Computed values

At the DFT (r2SCAN) level, NbRuSn (space group P-62m) shows a Fermi-level density of states g(E_F) in the presence of SOC of 0.39 per eV per atom.
According to vdW-DF2, SnAg2MgSe4 (space group I-42m) (-0.75% biaxial strain in the (110) plane) has an atomic volume of 30 Å³ per atom.
At the DFT (r2SCAN) level, ferroelectric KDP (KDP) shows a ⟨q_Bader⟩(K) of 0.90 e, a ⟨q_Bader⟩(H) of 0.67 e, a ⟨q_Bader⟩(P) of 3.86 e and a ⟨q_Bader⟩(O) of -1.52 e.
According to r2SCAN+U+rVV10, Ge3MoO6 (space group P-1) has an atomic volume of 12 Å³ per atom.
At the r2SCAN+U level, NpSr2K3O6 (space group C2/m) shows a magnetisation μ_0M of 0.11 T.
At the B3PW91 level, A-type yttria (space group P-3m1) (-2% uniaxial strain along [11-20]) shows a theoretical E_gap of 6.1 eV. Experiment gives unstrained Y2O3 (Ia-3) a band gap of 5.6 eV (approximate).
According to hybrid DFT (HSE06), InSrClBr2 (space group P21/m) (-1.2% biaxial strain in the (001) plane) has a theoretical minimum direct energy gap of 3.694 eV.
At the DFT (r2SCAN) level, Zn3Ta3N (space group Fd-3m) shows a mean atoms-in-molecules (AIM) basin volume for Ta of 15.2 Å³, a mean atoms-in-molecules (AIM) basin volume for Zn of 13.8 Å³ and a mean atoms-in-molecules (AIM) basin volume for N of 9.7 Å³.
According to r2SCAN with HSE06 band edges, a Zn antisite on the Mg site in ZnMg2N2 (space group I4/mmm) (in equilibrium with the phases into which the crystal would decompose) has a defect formation energy at the valence band maximum (q = +1) of 0.72 eV.
According to DFT (r2SCAN), Au3Ag4 (space group C2/m) has a heat of formation of 0.0 eV/atom.
At the DFT (r2SCAN) level, WMg2O5 (space group Cmcm) shows a CBM effective mass of 1.50 m_0.
According to r2SCAN+rVV10, a-Zn0.69Ga0.19Sn0.12O1.22 (remark: a learned potential made the glass; this method failed its lab check; its conductivities tend to be low) has an Allen-Feldman thermal conductivity at 300 K of 0.791 W/m-K and a thermal diffusivity at 300 K of 0.293 mm²/s.
According to DFT (r2SCAN), GaIrSc2 (space group P4/mmm) has a Sc 3d PDOS at E_F (states/eV/Sc atom) of 0.44, an Ir 5d PDOS at E_F (states/eV/Ir atom) of 0.27, a Ga 4s PDOS at E_F (states/eV/Ga atom) of 0.044 and a Ga 4p PDOS at E_F (states/eV/Ga atom) of 0.19.
According to r2SCAN+rVV10, CoBaP (space group P4/nmm) has a Ba 5d PDOS at E_F (states/eV/Ba atom) of 0.53, a Co 3d PDOS at E_F (states/eV/Co atom) of 0.48 and a P 3p PDOS at E_F (states/eV/P atom) of 0.23.
According to DFT (r2SCAN), zirconium phosphate sulfate (Zr2(PO4)2(SO4)) (space group Cc) has a highest LO frequency of the IR-active modes of 1272 cm-1.
According to r2SCAN+rVV10 shifted to the HSE06 gap, CaBaTe2 (space group C2/m) has an index of refraction at 589 nm along a principal axis tilted 29° from a of 2.59, a b-axis refractive index at 589 nm of 2.59 and a n (λ = 589 nm, E at 19° to c) of 2.61.
According to DFT (LDA), Ga4ScLuS8 (space group C2/m) has a density of states within about 0.4 eV of the Fermi energy of 0.305 states/eV per atom.
According to r2SCAN+rVV10, the V-terminated V2AlC (0001)/Os (0001) interface (remark: this method failed its lab check) has an interfacial work of separation of 6.37 J/m2, a W_adh (upper limit 2 × metal surface energy) of 6.37 J/m2 and an angle of contact of 42 °.
According to DFT (r2SCAN), SnVSc (space group P4/nmm) has a bare intraband plasma frequency ħω_p of 2.40 eV, a lowest bulk plasmon energy of 15.33 eV, a solar absorptance α_s (opaque) of 50 %, a light transmittance τ_v of a 10 nm layer of 30 %, a width of the energy range where the principal components of Re ε differ in sign of 0.00 eV and an average interband ε₂ between 800 and 2500 nm of 23.
At the r2SCAN with HSE06 band edges level, a V3Pd contact on AlSb (001) (remark: this method failed its lab check) shows a Schottky barrier to the conduction band of 0.94 eV and a Schottky barrier to the valence band of 0.63 eV.
According to PET-OMAD-S (machine-learned potential), Ba2SrCaS4 (space group P2/m) (+0.75% uniaxial strain along [100]) has a minimum optical phonon frequency ω_min at the Γ point (imaginary modes negative) of 65.44 cm-1.
At the DFT (r2SCAN) level, scandium sesquisulfide (Sc2S3) (space group Fddd) (-1.2% biaxial strain in the (001) plane) (remark: doubtful) shows a CBM effective mass of 0.46 m_0.
According to r2SCAN+rVV10, Co3Ta4Se12 (space group P-1) has a total spin moment M_spin with spin–orbit coupling (SOC) of 1.00 μB per formula unit.
At the DFT (r2SCAN) level, Sn5Ga2La4 (space group P2/m) (remark: metallic, and in good metals electrons carry most of the heat) shows a Pugh ratio (K/G) of 1.49, a longitudinal sound velocity of 4.12 km s⁻¹, a speed of sound (transverse waves) of 2.45 km s⁻¹, an average sound velocity of 2.71 km s⁻¹, a characteristic Debye temperature Θ of 264 K and a minimum lattice thermal conductivity κ_min of 0.54 W/m-K.
At the DFT (r2SCAN) level, B3 aluminum arsenide (-1% biaxial strain in the (111) plane) shows a minimum optical phonon frequency ω_min at the Γ point (imaginary modes negative) of 361.6 cm-1, an ε_∞ (isotropic average) of 8.159, a n_avg (long-wavelength limit, mean over directions) of 2.856 and a signed birefringence (n_ε − n_ω) of 0.021. In experiments on unstrained AlAs (F-43m), the refractive index is 3.1 (at 676.6 nm). In experiments on unstrained AlAs (zinc-blende, F-43m), the electronic permittivity is 8.2.
According to DFT (r2SCAN), Y2CoC4 (space group Ibam) has an on-site magnetic moment m_Co of 0.74 μB.
At the DFT (PBEsol) level, V2MoCr (space group F-43m) (+3% biaxial strain in the (001) plane) shows a minimum optical phonon frequency ω_min at the Γ point (imaginary modes negative) of 225.6 cm-1.
At the DFT (r2SCAN) level, beta-silicon nitride (+0.5% biaxial strain in the (0001) plane) shows a theoretical E_gap of 5.1 eV. Experimentally, unstrained Si3N4 (amorphous) has a band gap of 5.0 eV (298 K).
According to HSE06 with spin–orbit coupling, the Al0.75Ga0.25As0.6875Sb0.3125–GaAs0.8125Sb0.1875 heterointerface, (001) orientation, at the in-plane lattice constant of InP has a conduction band offset E_c(GaAs0.8125Sb0.1875) − E_c(Al0.75Ga0.25As0.6875Sb0.3125) of -0.622 eV, a valence band offset E_v(Al0.75Ga0.25As0.6875Sb0.3125) − E_v(GaAs0.8125Sb0.1875) of -0.302 eV, a theoretical energy gap of Al0.75Ga0.25As0.6875Sb0.3125 of 1.514 eV and a theoretical energy gap of GaAs0.8125Sb0.1875 of 0.590 eV.
At the DFT (r2SCAN) level, VSrHO2 (space group P4/mmm) shows a Raman scattering efficiency S of the strongest mode of 0 ×10⁻⁹ per cm per sr and a Raman efficiency (total) of 0 ×10⁻⁹ per cm per sr.
At the DFT (r2SCAN) level, PbRbIBr2 (space group Cmc21) shows a CBM effective mass of 0.53 m_0.
At the DFT (PBEsol) level, AlB2-type TaB2 (space group P6/mmm) shows a volumetric mass density of 12.42 g/cm^3 and a N(E_F) of 0.32 per eV per atom. In experiments on it, the density is 12.58 g/cm³.